SrLu2O2F4 [P-3m1]; HSE06; total magnetic moment per formula unit 0.00 μB
cubic cobalt zirconium hexafluoride [Fm-3m]; RPBE (remark: not the ground state); magnetic moment per formula unit 3.00 μB
RuAu3 [P-6m2]; WC (remark: another spin order may be lower); total spin moment per formula unit 1.03 μB
La3AuO4 [P4/mmm]; HSE06; total spin moment 0.00 μB per formula unit
Y5CN4 [I4/mmm]; r²SCAN; magnetic moment 0.00 μB per formula unit
Pd2Ni5Au3B2 [F-43m]; PBE (remark: another spin order may be lower); total magnetic moment 2.53 μB per formula unit
Cu2VBr5 [I4/m]; r²SCAN; total magnetic moment 2.0 μB per formula unit
Li2Mn3Ga2Te8 [F222]; r²SCAN; net magnetic moment 0.00 μB per formula unit
Na4C2N4H2(CN2) [C2]; r²SCAN; total spin moment 0.00 μB per formula unit
kamiokite (Fe2Mo3O8); LDA (remark: in its own antiferromagnetic order); magnetic moment per formula unit 0.00 μB
zabuyelite (Li2CO3) [C2/c]; HSE06; total magnetic moment per formula unit 0.00 μB
Np2Tc3Si4 [P21/c]; r²SCAN; net moment per formula unit 6.89 μB
CaNi4B [P6/mmm]; r²SCAN; total magnetic moment 0.00 μB per formula unit
SrBaHfVO6 [F-43m]; LDA (remark: another spin order may be lower); total magnetic moment 0.98 μB per formula unit
AgIrS2 [R-3m]; r²SCAN; magnetic moment per formula unit 0.00 μB
NiPSe3 [R-3]; rev-vdW-DF2 (remark: not the ground state); magnetic moment per formula unit 0.75 μB
KLiBeF4 [P63]; r2SCAN+rVV10; total spin moment 0.00 μB/formula unit
Os2TiAl [Fm-3m]; r²SCAN; net magnetic moment 0.00 μB per formula unit
FeCo5Al2 [I4/mmm]; PBEsol (remark: another spin order may be lower); net magnetic moment 8.82 μB per formula unit
dimanganese phosphide [P-62m]; PBEsol; total spin moment 3.38 μB/formula unit
Nb7Rh6 [R-3m]; r²SCAN; total spin moment 0.00 μB/formula unit
FeSi2S5 [C2221]; r²SCAN; total magnetic moment 0.00 μB per formula unit
manganese tetraboride [P21/c]; optB86b-vdW; net magnetic moment per f.u. 0.00 μ_B
LuMoO4Cl [P-1]; HSE06; total magnetic moment 0.00 μB per formula unit
LiRhPtZn [F-43m]; r²SCAN; magnetic moment 0.00 μB per formula unit
CsTh2Se6 [Immm]; r2SCAN+rVV10; magnetic moment per formula unit 0.00 μB
Ba3Nb2O8 [R-3]; r²SCAN; magnetic moment 0.00 μB/formula unit
GeMoF6 [R-3]; HSE06 (remark: another spin order may be lower); total magnetic moment 2.0 μB per formula unit
Ti2FeCo3Sn2 [Pn-3m]; r²SCAN; net magnetic moment 2.99 μB per formula unit
B19 TiPt; r2SCAN+rVV10 (remark: in its own antiferromagnetic order); magnetic moment 0.00 μB/formula unit
ThIrSn [P-62m]; r²SCAN; magnetic moment per formula unit 0.00 μB
Ag2HfGeO5 [Pna21]; r²SCAN; total magnetic moment 0.00 μB per formula unit